Computed values

MgGa4 (I4/m) by BLYP => cell volume V (10 atoms) 208.6 Å³, volume per atom 20.86 Å³
potassium aurate (Cmce, No. 64) by r2SCAN => cell volume V 527.4 Å³, number of formula units Z 8
Hf2TiSe2Te4 (C2/m) by vdW-DF3-opt2 => cell volume V 491.1 Å³, number of formula units Z 2
Li₂AuAl₃O₆ (C2/m, No. 12) by SevenNet-l3i5 (machine-learned potential) => cell volume V 253.0 Å³, number of atoms in the cell 24